At the hybrid DFT (HSE06) level, O on N's site in CaMg3SiN4 (I41/a) (site 16f at 0.09 0.42 0.18) shows a donor level (0/+) above E_v of 3.37 eV, a donor level (0/+) below E_c of 0.33 eV, an acceptor level (-/0) above E_v of 3.49 eV and an acceptor level (-/0) below E_c of 0.21 eV.
At the DFT (r2SCAN) level, AgAuSe2 (C2/m) shows an electric field gradient V_zz at Ag of -16.8 ×10²¹ V/m², a η of the EFG at Ag of 0.05, an electric field gradient V_zz at Se of -21.5 ×10²¹ V/m² and a η of the EFG at Se of 0.01.
At the DFT (r2SCAN) level, EuPtSbO6 (P-31c) shows an E_above_hull of 0.0 meV/atom, an atomization energy per atom of 4.82 eV/atom, a density of 7.85 g cm⁻³ and a formation energy per atom including spin-orbit coupling of -1.783 eV/atom.
At the r²SCAN+rVV10 level, Y8Si3Te4Se (R-3m) shows a 5p orbital population per Te atom (occupied states) of 4.6, a mean energy of the filled tellurium 5p states measured from the Fermi level of -3.90 eV, a 4p orbital population per Se atom (occupied states) of 4.6 and a mean energy of the filled selenium 4p states measured from the Fermi level of -4.79 eV.
According to DFT (r2SCAN), Na4La3Sn4 (Immm) (nonmagnetic calculation) has a formation enthalpy of -0.50 eV/atom.
At the DFT (r2SCAN) level, Y6PdGe2 (P-62m) shows a plasma energy ħω_p of 1.78 eV, an rms band velocity at the Fermi level of 2.05 ×10⁵ m/s, an electrical resistivity times electron MFP of 38.2 ×10⁻¹⁶ Ω m², a plasma frequency along the direction where it is lowest of 1.16 eV, a maximum plasma energy ħω_p of 2.60 eV and a resistivity–mean free path product along the best axis of 20.3 ×10⁻¹⁶ Ω m².
According to DFT (r2SCAN), the FeBe2Si (111) surface (F-43m) (remark: perhaps lowered by a distortion) has an E_surf of 1.35 J/m^2.
At the DFT (LDA) level, YHBrI (P63mc) (under 3 GPa pressure) shows a volume per atom of 21.0 Å³ per atom.